Computed values

Within DFT (r2SCAN), Ru<sub>2</sub>Er<sub>3</sub>Ge<sub>3</sub> (Cmcm) is found to have a plasma frequency of 2.21 eV, a rms Fermi velocity of 3.13 ×10⁵ m/s, a resistivity times mean free path of 33.5 ×10⁻¹⁶ Ω m², a lowest plasma frequency of 1.75 eV, a highest plasma frequency of 2.84 eV and a resistivity times mean free path along best axis of 21.8 ×10⁻¹⁶ Ω m².

ScK<sub>3</sub>P<sub>2</sub> (Ibam) was studied in r2SCAN+rVV10, where its calculated band gap equals 1.5 eV.

La2RhIr4Ge3 (P-4m2) was studied in DFT (r2SCAN), where its interband ε2 (3 eV) equals 14 and its interband ε2 (5 eV) equals 9.0.

Nb12SnSb3 (Pmmm) was studied in DFT (r2SCAN), where its mean Bader basin volume (Nb) equals 17.0 Å³, its mean Bader basin volume (Sn) equals 22.2 Å³ and its mean Bader basin volume (Sb) equals 23.2 Å³.